Computed values

r2SCAN+rVV10 run on monoclinic Hf3VS8 in C2/m, no. 12 finished: formation energy per atom = -1.56 eV atom⁻¹
HSE06 + SOC run on Rb3TiF7 in P4/mbm, holes (remark: The holes are so heavy that they may hop rather than move in bands, which the calculation assumes) finished: Seebeck coefficient at 900 K and a carrier concentration of 1e+18 cm⁻³ = 872 μV/K, Seebeck coefficient at 900 K and a carrier concentration of 1e+19 cm⁻³ = 674 μV/K, Seebeck coefficient at 900 K and a carrier concentration of 1e+20 cm⁻³ = 475 μV/K, Seebeck coefficient at 900 K and a carrier concentration of 1e+21 cm⁻³ = 275 μV/K
DFT-r2SCAN run on L12 Ni3Sn finished: zz component of the Ni electric-field-gradient tensor in its principal axis system = -3.99 ×10²¹ V/m², η_Q(Ni) = 0.00, modulus of the nickel nuclear quadrupole coupling e²Qq/h = 15.6 MHz, highest pure quadrupole resonance frequency of nickel = 7.82 MHz, zz component of the Sn electric-field-gradient tensor in its principal axis system = 0.00 ×10²¹ V/m²
r2SCAN+rVV10 run on film of Pt2Si(101) [I4/mmm] on GeS(100) [Pnma] finished: shortest distance across the interface = 2.41 Å, interface dipole potential = 0.55 eV